Computed values

When Gd2 Si3 Zn1 [P63/mmc] is calculated with DFT (r2SCAN), the conventional cell volume (12 atoms) is 233.0 Å³.

When PaCI [R-3m] is calculated with r2SCAN+rVV10, the unit cell volume (hexagonal axes) is 444.1 Å³ and the number of formula units Z is 6.

We ran r2SCAN+rVV10 on H5 Li1 O6 Te1 [P21] and found that its conventional cell volume (Z = 2) is 214.5 Å³.

When Fe1 O32 S7 Te8 [P1] is calculated with DFT (r2SCAN), the volume of the conventional unit cell is 732.5 Å³, the number of atoms in the cell is 48 and the volume per atom is 15.26 Å³.

We ran DFT (r2SCAN) on Fe1 P2 U2 [P63/mmc] and found that its unit cell volume (Z = 2) is 191.4 Å³.

We ran DFT (r2SCAN) on Ni1 Rh1 Sc6 [I4/mmm] and found that its cell volume is 331.2 Å³, its number of atoms in the cell is 16 and its volume per atom is 20.70 Å³.

When O2 S1 Sc2 [P63/mmc] is calculated with hybrid DFT (HSE06), the unit cell volume is 134.5 Å³ and the number of formula units Z is 2.

We ran DFT (r2SCAN) on Y4AgGa [P4/mmm] and found that its conventional cell volume (6 atoms) is 161.8 Å³.

When In3 S12 Sc7 [P21/m] is calculated with r2SCAN+rVV10, the unit-cell volume is 975.5 Å³ and the number of formula units Z is 2.

We ran r2SCAN+rVV10 on BeSnAsP [I212121] and found that its unit cell volume (Z = 4) is 333.1 Å³ and its volume per atom is 20.82 Å³.

We ran MACE-MPA-0 (machine-learned potential) on Ti1 W7 [Im-3m] and found that its cell volume V (16 atoms) is 256.2 Å³ and its volume per atom is 16.01 Å³.

When Bi1 O6 Y3 [Ibca] is calculated with r2SCAN+rVV10, the unit cell volume (80 atoms) is 1229 Å³.